- Ni2InSbO6 in R3: r²SCAN+U total spin moment 0.00 μB per formula unit
- CsKNiCl5 in Imm2: optPBE-vdW (remark: another spin order may be lower) total spin moment 1.00 μB per formula unit
- Ta2FeIrGeSb in Pmn21: r²SCAN+rVV10 total spin moment 0.00 μB per formula unit
- warwickite MgGaO(BO3): HSE06 total spin moment 0.00 μB per formula unit
- Ni5Co4Pd in P4/m: PBEsol (remark: another spin order may be lower) total spin moment 10.46 μB per formula unit
- MgAl2SiN4 in Pmn21: HSE06 total spin moment 0.00 μB per formula unit
- Ti4ZnN2 in Cmcm: r2SCAN total spin moment 0.00 μB per formula unit
- Cr2SnBi4 in P3m1: r²SCAN+rVV10 total spin moment 0.04 μB per formula unit
- Ni2VGa in Fm-3m: PBE total spin moment 0.00 μB per formula unit
- MoMn3B4 in Pmm2: r2SCAN total spin moment 6.95 μB per formula unit
- C12H11Cl3CoN6 in P-1: r²SCAN+rVV10 (remark: another spin order may be lower) total spin moment 3.00 μB per formula unit
- rock-salt LaTe in Fm-3m: r²SCAN+rVV10 total spin moment 0.00 μB per formula unit
- Co5Si3 in P63/mcm: r2SCAN total spin moment 4.71 μB per formula unit
- K2V2Br5Cl in Amm2: PBEsol (remark: not the ground state) total spin moment 6.0 μB per formula unit
- Sc6Mn2Sn in Immm: r2SCAN total spin moment 0.00 μB per formula unit
- YCr4Cu3O12 in Im-3: r²SCAN+rVV10 (remark: doubtful; other calculations of this phase find no net moment) total spin moment 6.01 μB per formula unit
- anti-ThCr2Si2-type Er2BiO2 in I4/mmm: AM05+U (remark: other calculations of this phase find no net moment) total spin moment 5.55 μB per formula unit
- Cr10FeCo in I4/mmm: PBEsol (remark: another spin order may be lower) total spin moment 4.20 μB per formula unit
- MgHgTe2 in I-42d: r²SCAN+rVV10 total spin moment 0.00 μB per formula unit
- C6H23N3NiO7Te in P-1: r²SCAN+rVV10 (remark: another spin order may be lower) total spin moment 2.00 μB per formula unit
- Cu2CdSi3Se8 in C2: r2SCAN total spin moment 0.00 μB per formula unit
- W2N3 in Cm: r²SCAN+rVV10 total spin moment 0.00 μB per formula unit
- SrIr2Ge in R-3m: r2SCAN total spin moment 0.00 μB per formula unit
- ZrAs in Pnma: PBE total spin moment 0.00 μB per formula unit
- CaCoP in Pnma: r2SCAN total spin moment 0.00 μB per formula unit
- Ca7ZnZr12O32 in Cm: r2SCAN total spin moment 0.00 μB per formula unit
- MoGa2As4 in P-6m2: r2SCAN total spin moment 0.00 μB per formula unit
- BaPdP in P213: r2SCAN total spin moment 0.00 μB per formula unit
- CsNiAlF6 in Imma: r2SCAN total spin moment 0.00 μB per formula unit
- L12 Ni3Pd: LDA+SOC total spin moment 2.18 μB per formula unit
- Ba4Sc3TcO12 in Cmmm: r2SCAN total spin moment 0.00 μB per formula unit
- Mg2Hg in P4/nmm: revTPSS total spin moment 0.00 μB per formula unit